Computed values

Cd₂ZnSeTe₂ in I-4m2, No. 119 was studied in Stillinger-Weber (force field), where its unit-cell volume equals 359.0 Å³ and its number of atoms in the cell equals 12.

Within PBE+D3(BJ), GaSbTe3 in C2/m is found to have a unit-cell volume of 576.8 Å³, a number of atoms in the cell of 20 and a volume per atom of 28.84 Å³.

Within MACE-MPA-0 (machine-learned potential), Ni₃Au₂CuSn₆ in P-31m, No. 162 is found to have a unit-cell volume (Z = 1) of 237.8 Å³ and a volume per atom of 19.81 Å³.

Within LAK, Sc2ZnGa in Fm-3m is found to have a unit-cell volume (Z = 4) of 307.5 Å³.

Within GGA-PBE, SrTcSi in P4/nmm is found to have a unit-cell volume of 151.3 Å³, a number of atoms in the cell of 6 and a volume per atom of 25.22 Å³.

BaSrCaB2O6 in Cm was studied in r²SCAN+D4, where its unit-cell volume equals 288.6 Å³ and its number of atoms in the cell equals 22.

HgF2 in P-3m1 was studied in rev-vdW-DF2, where its unit-cell volume equals 45.99 Å³ and its number of atoms in the cell equals 3.

RbKTiCl6 in F-43m was studied in LDA, where its unit-cell volume (Z = 4) equals 863.9 Å³.